DFT results

r²SCAN+U run on CoTi₂O₅ (No. 63) finished: nearest neighbours (Ti–O) = 1.81 Å, nearest neighbours (Co–O) = 1.98 Å
r²SCAN with spin–orbit coupling run on SrZn₂F₆ (No. 12) finished: valence spin splitting = 0.00 meV, valence spin splitting coefficient α = 0.00 eV Å, conduction spin splitting = 0.00 meV, conduction spin splitting coefficient α = 0.00 eV Å
WC run on Cu₂SnO₂ (No. 15) (remark: doubtful: it includes the strain energy of another functional's geometry) finished: energy of formation = -0.8 eV per atom
r²SCAN+rVV10 with HSE06 band edges run on 4H SiC(0001)A/P-3m1 CaMg₂N₂(0001) finished: valence offset (film less substrate) = 0.810 eV, conduction offset (film less substrate) = 0.645 eV
r²SCAN+rVV10 with HSE06 band edges run on P-62m Pd₂Si(11-21) on R-3c Ga₂O₃(01-12) (remark: this method failed a lab check: a barrier's change between two metals on one substrate) finished: electron barrier = 1.05 eV, hole barrier = 3.59 eV
r²SCAN with HSE06 band edges run on Sr₃GeO₅ (No. 130), europium incorporated on the strontium sublattice, crystallographic site 4c, frac. coords. [0.25, 0.25, -0.01] finished: zero phonon line (hole capture at charge 0) = 2.59 eV
vdW-DF-cx run on TlCu₂InCl₆ (No. 148) finished: mean electron mass = 0.47 electron masses
r2SCAN run on Ba₂CuSn₂F₁₄ (No. 15) finished: site moments (Cu) = 0.74 μB